DFT results

DFT-r2SCAN run on KSr(BH4)3 in Pna21, orthorhombic finished: C44 = 6.9 GPa, C55 = 10.3 GPa, C66 = 6.5 GPa